Compound & Symmetry & Method & Remark & Result \\
\hline
W2C & Pnma & DFT (PBEsol) & - & cell volume V (12 atoms) 147.7 Å³ \\
tetragonal BaCa$_{3}$Pt & I4mm & r2SCAN+rVV10 & - & unit-cell volume 389.4 Å³; number of formula units Z 2 \\
orthorhombic AsIn$_{3}$P$_{2}$ & Imm2 & DFT (LDA) & - & volume of the conventional unit cell (Z = 2) 308.0 Å³; volume per atom 25.66 Å³ \\
rhombohedral Hf$_{3}$N$_{8}$Si$_{3}$ & R-3m & PET-OMat-S (machine-learned potential) & - & unit cell volume (hexagonal axes) 460.9 Å³; number of formula units Z 3; volume per atom 10.97 Å³ \\
triclinic AuMgS$_{4}$ScSi & P1 & r2SCAN+rVV10 & - & volume of the unit cell (Z = 9) 1451 Å³ \\
trigonal C$_{4}$NbSi$_{2}$W & P3m1 & AM05 & - & volume of the conventional unit cell 93.96 Å³; number of atoms in the cell 8 \\
Nb5TaIr2 & P-4m2 & TM & - & unit cell volume 135.0 Å³; number of atoms in the cell 8 \\
monoclinic Ag$_{3}$P$_{2}$S$_{8}$Y & C2/c & r2SCAN+rVV10 & - & cell volume V (56 atoms) 1215 Å³ \\
monoclinic AgK$_{2}$LiO$_{4}$Th & Cm & DFT (PBEsol) & - & unit-cell volume (Z = 2) 296.6 Å³ \\
trigonal C$_{2}$HfN$_{2}$V$_{3}$ & P3m1 & DFT (r2SCAN) & - & cell volume (8 atoms) 79.32 Å³ \\
orthorhombic B$_{4}$TiV & Immm & DFT (r2SCAN) & - & unit cell volume 97.44 Å³; number of formula units Z 2 \\
hexagonal AsPtY & P-6m2 & DFT (PBEsol) & - & conventional cell volume 59.21 Å³; number of atoms in the cell 3; volume per atom 19.74 Å³ \\
orthorhombic Fr$_{3}$PaTe$_{4}$ & Cmmm & r2SCAN+rVV10 & - & conventional cell volume (16 atoms) 774.7 Å³ \\
hexagonal FeP$_{2}$Ta$_{6}$ & P-62m & hybrid DFT (HSE06) & - & unit cell volume (9 atoms) 139.6 Å³; volume per atom 15.51 Å³ \\
V2Al & I4/mcm & HSEsol & doubtful & conventional cell volume (12 atoms) 165.8 Å³ \\
CoNiB & Fmmm & DFT (r2SCAN) & - & volume of the conventional unit cell 206.0 Å³; number of atoms in the cell 24 \\
Ta3Pt2Ni & P21/m & hybrid DFT (HSE06) & - & unit cell volume 194.4 Å³; number of formula units Z 2; volume per atom 16.20 Å³ \\
cubic O$_{3}$SrTi & - & DFT (PBEsol) & - & cell volume 58.79 Å³; number of atoms in the cell 5; volume per atom 11.76 Å³ \\
monoclinic LaLuNa$_{2}$S$_{4}$ & C2/m & PET-OMat-S+D3(BJ) (machine-learned potential) & - & conventional cell volume 362.8 Å³; number of formula units Z 2 \\
2H-Se$_{2}$W & P6$_{3}$/mmc & r2SCAN+D3(BJ) & - & unit cell volume 123.2 Å³; number of formula units Z 2 \\
tetragonal Nb$_{2}$Ti & I4/mmm & vdW-DF3-opt2 & - & volume of the unit cell 104.1 Å³; number of atoms in the cell 6 \\
triclinic C$_{18}$H$_{12}$CuIN$_{6}$S$_{2}$ & P-1 & r2SCAN+rVV10 & - & unit cell volume 973.6 Å³; number of formula units Z 2 \\
monoclinic BrCa$_{4}$ISTe & P2/m & DFT (PBEsol) & - & unit-cell volume 222.5 Å³; number of formula units Z 1 \\
1T-Cl$_{2}$Fe & P-3m1 & rev-vdW-DF2 & - & cell volume V (3 atoms) 60.76 Å³ \\
Cs2UO2I4 & C2/m & MACE-MPA-0 (machine-learned potential) & - & unit cell volume 778.1 Å³; number of formula units Z 2; volume per atom 43.23 Å³ \\
rhombohedral NbSe & R-3m & DFT (r2SCAN) & - & unit-cell volume (hexagonal axes) 118.9 Å³; number of formula units Z 3 \\
Pr5GeSi2 & I4/mcm, #140 & DFT (r2SCAN) & - & conventional cell volume 881.9 Å³; number of atoms in the cell 32 \\
orthorhombic ordered AlP$_{0.75}$As$_{0.25}$ & Amm2 & PET-OMAD-S (machine-learned potential) & - & unit-cell volume (16 atoms) 336.6 Å³; volume per atom 21.04 Å³ \\
PbHfO3 & P4mm & SevenNet-l3i5 (machine-learned potential) & - & unit cell volume 72.62 Å³; number of formula units Z 1 \\
rhombohedral In$_{3}$Se$_{4}$ & R-3m & r2SCAN+D3(BJ) & - & volume of the conventional unit cell (hexagonal axes) 529.1 Å³; number of formula units Z 3 \\
tetragonal MoTa$_{3}$ & P4/nmm & optB88-vdW & - & volume of the conventional unit cell (Z = 2) 139.5 Å³ \\
YFe6Ga6 & Immm & DFT (r2SCAN) & - & cell volume V 369.7 Å³; number of atoms in the cell 26 \\